Simulation summary

strontium zinc germanide Sr₄Zn₃Ge (Pmm2) by DFT (r2SCAN) -> unit cell volume 246.9 Å³, number of formula units Z 1
BaSn2AsN (Pc) by DFT (r2SCAN) -> cell volume 290.2 Å³, number of formula units Z 2
indium gallium sulfide InGa₂S₄ (Pm) by rev-vdW-DF2 -> unit cell volume (Z = 2) 286.8 Å³
Sr-Cu-Sn compound Sr₂CuSn₆ (Amm2) by r²SCAN+rVV10 -> unit cell volume 501.5 Å³, number of atoms in the cell 18
Ta-Mo compound TaMo₂ (I4/mmm) by DFT (r2SCAN) -> unit-cell volume (Z = 2) 97.91 Å³, volume per atom 16.32 Å³
CaAgAsO₄ (Cmcm) by r²SCAN+D3(BJ)-ATM -> cell volume (Z = 4) 384.4 Å³
Pb₃Si₃N₈ (C2) by DFT (PBEsol) -> volume of the conventional unit cell (28 atoms) 362.5 Å³
Sr2CdAs2 (Cmc21) by DFT (PBEsol) -> unit cell volume 559.3 Å³, number of formula units Z 4, volume per atom 27.96 Å³
vanadium cobalt nickel silicide VCo₂NiSi₂ (P2₁/m) by DFT (PBEsol) -> unit-cell volume 134.4 Å³, number of formula units Z 2, volume per atom 11.20 Å³
cadmium gallium fluoride Cd₂GaF₇ (Pnma) by DFT (r2SCAN) -> unit cell volume (40 atoms) 518.4 Å³, volume per atom 12.96 Å³
Hf-Sn compound HfSn₂ (Cmcm) by DFT (r2SCAN) -> cell volume V (Z = 4) 272.5 Å³
NaMn2Ge2 (I4/mmm) by DFT (r2SCAN) -> unit cell volume (10 atoms) 188.4 Å³
lanthanum indium sulfide La₉In₅S₂₁ (R3) by DFT (r2SCAN) -> unit cell volume (hexagonal axes) 5210 Å³, number of formula units Z 6
InAlPBi (P2221) by PET-OMAD-S (machine-learned potential) -> unit cell volume (8 atoms) 224.9 Å³
Ga₃PAsSb (Cm) by PET-OMat-S (machine-learned potential) -> cell volume V (Z = 4) 595.9 Å³
BeCN2 (I-42d) by BEEF-vdW -> cell volume V 311.2 Å³, number of atoms in the cell 32